First-principles data

Formula; Symmetry; Functional; Result; experiment
Ba2Ag2AsP; P-6m2; r2SCAN+rVV10; "energy above hull (E_hull) 4 meV per atom; E_coh 3.82 eV atom⁻¹; ρ_calc 6.22 g/cm^3"; -
Th3PN3; R-3; DFT-r2SCAN; "energy above hull (E_hull) 22 meV per atom; E_coh 6.91 eV atom⁻¹; ρ_calc 8.62 g/cm^3; ΔHf (incl. SOC) -1.830 eV atom⁻¹"; -
C26H38N6S2; P-1; r2SCAN+rVV10; "energy above hull (E_hull) 136 meV per atom; E_coh 4.59 eV atom⁻¹; ρ_calc 1.33 g/cm^3"; -
CaGe2VO6; C2/c; r2SCAN+U; "energy above hull (E_hull) 62 meV per atom; ρ_calc 4.54 g/cm^3"; -
SrPdBr5; C2/c; r2SCAN+rVV10; "energy above hull (E_hull) 40 meV per atom; E_coh 3.17 eV atom⁻¹; ρ_calc 4.56 g/cm^3"; -
C8H9NO9Zn; P-1; r2SCAN+rVV10; "energy above hull (E_hull) 247 meV per atom; E_coh 4.79 eV atom⁻¹; ρ_calc 2.13 g/cm^3"; -
LiCdInF6; P42nm; DFT-r2SCAN; "energy above hull (E_hull) 30 meV per atom; E_coh 3.92 eV atom⁻¹; ρ_calc 4.85 g/cm^3"; -
Cs2B12H12; Fm-3; DFT-r2SCAN; "energy above hull (E_hull) 0.0 meV per atom; E_coh 4.42 eV atom⁻¹; ρ_calc 1.89 g/cm^3"; -
FeSb4; C2221; DFT-r2SCAN; "energy above hull (E_hull) 116 meV per atom; E_coh 2.85 eV atom⁻¹; ρ_calc 7.46 g/cm^3; ΔHf (incl. SOC) 0.118 eV atom⁻¹"; -
Ca2LaAgSe4; P2/m; r2SCAN+rVV10; "energy above hull (E_hull) 77 meV per atom; E_coh 4.69 eV atom⁻¹; ρ_calc 5.11 g/cm^3"; -
ZnC4O4·2H2O; C2/c; DFT-r2SCAN; "energy above hull (E_hull) 222 meV per atom; E_coh 4.74 eV atom⁻¹; ρ_calc 2.33 g/cm^3"; -
Rb2Ag2NpS4; C2/m; r2SCAN+rVV10; "energy above hull (E_hull) 0.0 meV per atom; E_coh 4.05 eV atom⁻¹; ρ_calc 5.54 g/cm^3; ΔHf (incl. SOC) -1.242 eV atom⁻¹"; -
AsI3; P-31m; r2SCAN+rVV10; "energy above hull (E_hull) 10 meV per atom; E_coh 2.04 eV atom⁻¹; ρ_calc 5.07 g/cm^3; ΔHf (incl. SOC) -0.181 eV atom⁻¹"; "AsI3 (D0_5, trigonal, R-3): formation enthalpy = -58.2 kJ/mol (298 K); AsI3 (R-3): cohesive energy = 1.76 eV per atom (heats of formation); AsI3 (hexagonal, R-3): density = 4.73 g/cm³ (298 K)"
C14H18BrNO4S; P21; r2SCAN+rVV10; "energy above hull (E_hull) 213 meV per atom; E_coh 4.63 eV atom⁻¹; ρ_calc 1.65 g/cm^3"; -
CaMg2SbN; P4/mmm; DFT-r2SCAN; "energy above hull (E_hull) 85 meV per atom; E_coh 3.48 eV atom⁻¹; ρ_calc 4.02 g/cm^3; ΔHf (incl. SOC) -0.911 eV atom⁻¹"; -
Pb(AsF6)2; P-4m2; r2SCAN+rVV10; "energy above hull (E_hull) 6 meV per atom; E_coh 3.71 eV atom⁻¹; ρ_calc 4.31 g/cm^3; ΔHf (incl. SOC) -2.359 eV atom⁻¹"; -